Within r²SCAN+rVV10, VC10O6N3H8 (space group C2, No. 5) is found to have a vanadium electric field gradient (V_zz) of 5.41 ×10²¹ V/m², a η_Q(V) of 0.11, a magnitude of C_Q(V) of 6.80 MHz and a highest zero-field quadrupole resonance frequency of the V nuclei of 1.46 MHz. Y2ScPtGa3Ge2 (space group Amm2, No. 38) was studied in r2SCAN, where its yttrium electric field gradient (V_zz) equals -0.77 ×10²¹ V/m², its scandium electric field gradient (V_zz) equals -0.86 ×10²¹ V/m², its η_Q(Sc) equals 0.05, its magnitude of C_Q(Sc) equals 4.60 MHz and its highest zero-field quadrupole resonance frequency of the Sc nuclei equals 0.985 MHz. Within r²SCAN+rVV10, YHI2 (space group R3m) is found to have an yttrium electric field gradient (V_zz) of 2.84 ×10²¹ V/m², a η_Q(Y) of 0.00, a hydrogen electric field gradient (V_zz) of -0.38 ×10²¹ V/m², a η_Q(H) of 0.00, a magnitude of C_Q(H) of 0.026 MHz and a highest zero-field quadrupole resonance frequency of the H nuclei of 0.020 MHz. Within r2SCAN, SrIn4Ga2 (space group Cmmm) is found to have a strontium electric field gradient (V_zz) of 1.87 ×10²¹ V/m², a η_Q(Sr) of 0.66, a magnitude of C_Q(Sr) of 13.8 MHz, a highest zero-field quadrupole resonance frequency of the Sr nuclei of 2.22 MHz, a gallium electric field gradient (V_zz) of 1.29 ×10²¹ V/m² and a η_Q(Ga) of 0.76. Within r²SCAN+rVV10, C6H22N2O6P2 (space group P21/c, No. 14) is found to have a phosphorus electric field gradient (V_zz) of 3.76 ×10²¹ V/m², a η_Q(P) of 0.29, a nitrogen electric field gradient (V_zz) of 2.58 ×10²¹ V/m², a η_Q(N) of 0.32, a magnitude of C_Q(N) of 1.28 MHz and a highest zero-field quadrupole resonance frequency of the N nuclei of 1.06 MHz. Within r²SCAN+U, Na2NiF4 (space group Pbca, No. 61) is found to have a sodium electric field gradient (V_zz) of 0.47 ×10²¹ V/m², a η_Q(Na) of 0.31, a magnitude of C_Q(Na) of 1.18 MHz, a highest zero-field quadrupole resonance frequency of the Na nuclei of 0.599 MHz, a nickel electric field gradient (V_zz) of -3.81 ×10²¹ V/m² and a η_Q(Ni) of 0.07. Tl2HgGeCl6 (space group P-1, No. 2) was studied in r²SCAN+rVV10, where its thallium electric field gradient (V_zz) equals -5.45 ×10²¹ V/m², its η_Q(Tl) equals 0.11, its germanium electric field gradient (V_zz) equals 0.23 ×10²¹ V/m², its η_Q(Ge) equals 0.49, its magnitude of C_Q(Ge) equals 1.08 MHz and its highest zero-field quadrupole resonance frequency of the Ge nuclei equals 0.177 MHz. Within r2SCAN, SrAu3Sc4O12 (space group Im-3, No. 204) is found to have a strontium electric field gradient (V_zz) of 0.00 ×10²¹ V/m², a scandium electric field gradient (V_zz) of -0.30 ×10²¹ V/m², a η_Q(Sc) of 0.00, a magnitude of C_Q(Sc) of 1.58 MHz, a highest zero-field quadrupole resonance frequency of the Sc nuclei of 0.339 MHz and an oxygen electric field gradient (V_zz) of 11.6 ×10²¹ V/m². LaPd5Sn2 (space group Immm, No. 71) was studied in r2SCAN, where its lanthanum electric field gradient (V_zz) equals -9.34 ×10²¹ V/m², its η_Q(La) equals 0.65, its magnitude of C_Q(La) equals 46.5 MHz, its highest zero-field quadrupole resonance frequency of the La nuclei equals 9.52 MHz, its tin electric field gradient (V_zz) equals 13.5 ×10²¹ V/m² and its η_Q(Sn) equals 0.65. Pr2Pd2In (space group P4/mbm, No. 127) was studied in r2SCAN, where its palladium electric field gradient (V_zz) equals 11.5 ×10²¹ V/m², its η_Q(Pd) equals 0.45, its magnitude of C_Q(Pd) equals 183 MHz, its highest zero-field quadrupole resonance frequency of the Pd nuclei equals 52.9 MHz, its indium electric field gradient (V_zz) equals 6.67 ×10²¹ V/m² and its η_Q(In) equals 0.00. MoGaGe (space group P3212, No. 153) was studied in r2SCAN, where its molybdenum electric field gradient (V_zz) equals -3.91 ×10²¹ V/m², its η_Q(Mo) equals 0.22, its magnitude of C_Q(Mo) equals 2.08 MHz, its highest zero-field quadrupole resonance frequency of the Mo nuclei equals 0.618 MHz, its gallium electric field gradient (V_zz) equals -6.81 ×10²¹ V/m² and its η_Q(Ga) equals 0.32. TaPtSe5 (space group Cmcm, No. 63) was studied in r²SCAN+rVV10, where its tantalum electric field gradient (V_zz) equals -6.51 ×10²¹ V/m², its η_Q(Ta) equals 0.76, its magnitude of C_Q(Ta) equals 499 MHz and its highest zero-field quadrupole resonance frequency of the Ta nuclei equals 100 MHz. Ag2PdCl4 (silver tetrachloropalladate) (space group Cmce, No. 64) was studied in r2SCAN, where its silver electric field gradient (V_zz) equals -4.38 ×10²¹ V/m² and its η_Q(Ag) equals 0.04. Within r2SCAN, Mg2Zn3Ga4 (space group Fmmm, No. 69) is found to have a magnesium electric field gradient (V_zz) of 0.28 ×10²¹ V/m², a η_Q(Mg) of 0.01, a magnitude of C_Q(Mg) of 1.33 MHz, a highest zero-field quadrupole resonance frequency of the Mg nuclei of 0.400 MHz, a gallium electric field gradient (V_zz) of -2.76 ×10²¹ V/m² and a η_Q(Ga) of 0.75. Mg2CrTi3S8 (space group R-3m, No. 166) was studied in r2SCAN, where its magnesium electric field gradient (V_zz) equals 0.17 ×10²¹ V/m², its η_Q(Mg) equals 0.00, its magnitude of C_Q(Mg) equals 0.818 MHz, its highest zero-field quadrupole resonance frequency of the Mg nuclei equals 0.245 MHz, its chromium electric field gradient (V_zz) equals -0.80 ×10²¹ V/m² and its η_Q(Cr) equals 0.00. HfZrGe (space group P-62m) was studied in r2SCAN, where its hafnium electric field gradient (V_zz) equals -5.79 ×10²¹ V/m², its η_Q(Hf) equals 0.80, its magnitude of C_Q(Hf) equals 471 MHz, its highest zero-field quadrupole resonance frequency of the Hf nuclei equals 94.1 MHz, its zirconium electric field gradient (V_zz) equals 3.25 ×10²¹ V/m² and its η_Q(Zr) equals 0.95. Ni2PdGa3 (space group P4/mmm, No. 123) was studied in r2SCAN, where its nickel electric field gradient (V_zz) equals 0.05 ×10²¹ V/m², its η_Q(Ni) equals 0.00, its magnitude of C_Q(Ni) equals 0.208 MHz, its highest zero-field quadrupole resonance frequency of the Ni nuclei equals 0.104 MHz, its palladium electric field gradient (V_zz) equals 3.48 ×10²¹ V/m² and its η_Q(Pd) equals 0.00. Within r2SCAN, YMgInAl (space group Pmmm, No. 47) is found to have an yttrium electric field gradient (V_zz) of 1.26 ×10²¹ V/m², a η_Q(Y) of 0.78, a magnesium electric field gradient (V_zz) of 0.62 ×10²¹ V/m², a η_Q(Mg) of 0.19, a magnitude of C_Q(Mg) of 2.98 MHz and a highest zero-field quadrupole resonance frequency of the Mg nuclei of 0.888 MHz. Within r²SCAN+rVV10, C10H8N2OS2 (space group P-1, No. 2) is found to have an oxygen electric field gradient (V_zz) of -17.1 ×10²¹ V/m², a η_Q(O) of 0.13, a magnitude of C_Q(O) of 10.6 MHz and a highest zero-field quadrupole resonance frequency of the O nuclei of 3.16 MHz. K3Sr(CO3)(PO4) (space group P21/m, No. 11) was studied in r2SCAN, where its phosphorus electric field gradient (V_zz) equals 0.33 ×10²¹ V/m² and its η_Q(P) equals 0.24. Within r2SCAN, RbBa2ReN4 (space group P21) is found to have a rubidium electric field gradient (V_zz) of -5.03 ×10²¹ V/m², a η_Q(Rb) of 0.24, a magnitude of C_Q(Rb) of 16.2 MHz, a highest zero-field quadrupole resonance frequency of the Rb nuclei of 8.20 MHz, a rhenium electric field gradient (V_zz) of 11.0 ×10²¹ V/m² and a η_Q(Re) of 0.31. Within r2SCAN, Ag4Au5Ga (space group P-1) is found to have a gallium electric field gradient (V_zz) of 1.58 ×10²¹ V/m², a η_Q(Ga) of 0.47, a magnitude of C_Q(Ga) of 6.51 MHz and a highest zero-field quadrupole resonance frequency of the Ga nuclei of 3.38 MHz. Within r2SCAN, BaYRh4 (space group F-43m) is found to have a barium electric field gradient (V_zz) of 0.00 ×10²¹ V/m², an yttrium electric field gradient (V_zz) of 0.00 ×10²¹ V/m², a rhodium electric field gradient (V_zz) of -5.41 ×10²¹ V/m² and a η_Q(Rh) of 0.00. Within r²SCAN+rVV10, Ba2CuAuP2 (space group P-6m2, No. 187) is found to have a barium electric field gradient (V_zz) of -7.41 ×10²¹ V/m², a η_Q(Ba) of 0.00, a magnitude of C_Q(Ba) of 42.3 MHz, a highest zero-field quadrupole resonance frequency of the Ba nuclei of 21.1 MHz, a copper electric field gradient (V_zz) of 11.3 ×10²¹ V/m² and a η_Q(Cu) of 0.00. Na2MgB4N4H20 (space group I41/a) was studied in r2SCAN, where its nitrogen electric field gradient (V_zz) equals -6.33 ×10²¹ V/m², its η_Q(N) equals 0.50, its magnitude of C_Q(N) equals 3.13 MHz and its highest zero-field quadrupole resonance frequency of the N nuclei equals 2.73 MHz. CoCu3Be4 (space group P4/mmm, No. 123) was studied in r2SCAN, where its cobalt electric field gradient (V_zz) equals 1.00 ×10²¹ V/m², its η_Q(Co) equals 0.00, its magnitude of C_Q(Co) equals 10.2 MHz and its highest zero-field quadrupole resonance frequency of the Co nuclei equals 2.18 MHz. Within r2SCAN, Ca2RhSnGe (space group C2/m, No. 12) is found to have a rhodium electric field gradient (V_zz) of 4.56 ×10²¹ V/m², a η_Q(Rh) of 0.42, a tin electric field gradient (V_zz) of 14.6 ×10²¹ V/m², a η_Q(Sn) of 0.89, a germanium electric field gradient (V_zz) of 7.55 ×10²¹ V/m² and a η_Q(Ge) of 0.35. Within r²SCAN+U+rVV10, RbCrCl3 (space group P-1, No. 2) is found to have a rubidium electric field gradient (V_zz) of 2.81 ×10²¹ V/m², a η_Q(Rb) of 0.47, a magnitude of C_Q(Rb) of 9.06 MHz and a highest zero-field quadrupole resonance frequency of the Rb nuclei of 4.69 MHz. Within r²SCAN+rVV10, SrIn4Se7 (space group Pmn21) is found to have a strontium electric field gradient (V_zz) of -4.02 ×10²¹ V/m², a η_Q(Sr) of 0.37, a magnitude of C_Q(Sr) of 29.6 MHz and a highest zero-field quadrupole resonance frequency of the Sr nuclei of 4.88 MHz. Within r²SCAN+rVV10, Cs2SrMgSb2 (space group Ibam, No. 72) is found to have a cesium electric field gradient (V_zz) of -5.13 ×10²¹ V/m², a η_Q(Cs) of 0.70, a magnitude of C_Q(Cs) of 0.426 MHz, a highest zero-field quadrupole resonance frequency of the Cs nuclei of 0.086 MHz, a strontium electric field gradient (V_zz) of 5.65 ×10²¹ V/m² and a η_Q(Sr) of 0.49. HoMnSi (space group Pnma, No. 62) was studied in r2SCAN, where its manganese electric field gradient (V_zz) equals 1.84 ×10²¹ V/m², its η_Q(Mn) equals 0.87, its magnitude of C_Q(Mn) equals 14.7 MHz, its highest zero-field quadrupole resonance frequency of the Mn nuclei equals 3.97 MHz, its silicon electric field gradient (V_zz) equals 1.81 ×10²¹ V/m² and its η_Q(Si) equals 0.36. 6H-Ba3EuRu2O9 was studied in r2SCAN, where its ruthenium electric field gradient (V_zz) equals -9.39 ×10²¹ V/m², its η_Q(Ru) equals 0.00, its magnitude of C_Q(Ru) equals 104 MHz and its highest zero-field quadrupole resonance frequency of the Ru nuclei equals 31.3 MHz.